With G0W0 from r2SCAN, we obtain for chalcopyrite zinc silicon arsenide in I-42d a calculated smallest vertical QP gap minus fundamental QP gap (G₀W₀ without e–h interaction) of 0.00 eV.